## silver bismuth selenide (Pnma, no. 62)
r²SCAN+D4 results
net moment: 0.00 μB/formula unit

## BeLi6SiH4 (I4/mmm, no. 139)
r2SCAN results
net moment: 0.00 μB/formula unit

## Mn2LaSiGeC (P4mm, no. 99)
r2SCAN results
remark: another spin order may be lower
net moment: 5.94 μB/formula unit

## In15CdAg16Se16S15I (P1, no. 1)
HSEsol results
net moment: 0.00 μB/formula unit

## alpha′-CoFe
PBEsol results
net moment: 4.53 μB/formula unit

## Al2InAs3 (Imm2, no. 44)
r²SCAN+rVV10 results
net moment: 0.00 μB/formula unit

## Al3IrTa2 (P63/mmc, no. 194)
r2SCAN results
net moment: 0.00 μB/formula unit

## calcium peroxide (Cmce, no. 64)
rev-vdW-DF2 results
net moment: 0.00 μB/formula unit

## Er2OsIr (P4/mmm)
r2SCAN results
remark: 4f moments left out
net moment: 0.00 μB/formula unit

## Ba2AgP2O8 (C2/m, no. 12)
r2SCAN results
net moment: 0.00 μB/formula unit

## NdGeSi (Cmcm, no. 63)
r2SCAN results
remark: another spin order may be lower
net moment: 3.37 μB/formula unit

## WSi2P4 (R3m)
r²SCAN+rVV10 results
net moment: 0.00 μB/formula unit

## uranium monosilicide (Pnma, no. 62)
PBEsol+SOC results
remark: other calculations of this phase find no net moment
net moment: 0.99 μB/formula unit

## InCu16La7O32 (P2, no. 3)
HSE06 results
net moment: 0.00 μB/formula unit

## Gd3Na2F11 (P1, no. 1)
PBE results
net moment: 7.00 μB/formula unit

## InPt2Sr2 (C2/c, no. 15)
r2SCAN results
net moment: 0.00 μB/formula unit

## 1T-zirconium ditelluride
r2SCAN results
net moment: 0.00 μB/formula unit

## Au4Fe (I4/mmm, no. 139)
HSE06 results
net moment: 3.35 μB/formula unit

## NiCo4Ti5 (P4/mmm, no. 123)
r2SCAN results
net moment: 0.00 μB/formula unit

## Eu2HoTaO6 (P21/c)
r2SCAN results
remark: 4f moments left out
net moment: 0.00 μB/formula unit

## MgThSi (I4/mmm, no. 139)
r2SCAN results
net moment: 0.00 μB/formula unit

## BaVF6 (R-3m)
AM05+SOC results
remark: another spin order may be lower
net moment: 1.00 μB/formula unit

## MnRhNiPb (F-43m)
RPBE results
remark: another spin order may be lower
net moment: 4.62 μB/formula unit

## Co2Na2Si2O7 (C2, no. 5)
r2SCAN results
net moment: 0.00 μB/formula unit

## TiCaC (P4/nmm, no. 129)
r2SCAN results
net moment: 0.00 μB/formula unit

## Al4Cd2S7 (Cmm2, no. 35)
r²SCAN+rVV10 results
net moment: 0.00 μB/formula unit

## Au4MnHf (P4/mmm, no. 123)
BLYP results
net moment: 3.93 μB/formula unit

## Rb3Au3As2 (R-3m)
r2SCAN results
net moment: 0.00 μB/formula unit

## V2MnLi3Se6 (C2/m, no. 12)
r2SCAN results
net moment: 8.00 μB/formula unit

## AuGdSi2 (Immm, no. 71)
PBE+U results
net moment: 0.01 μB/formula unit

## Mo4Nb4Sr3Na2K3O24 (P-43m, no. 215)
r2SCAN results
net moment: 0.00 μB/formula unit

## NaFeN (P21/c)
r2SCAN results
net moment: 0.00 μB/formula unit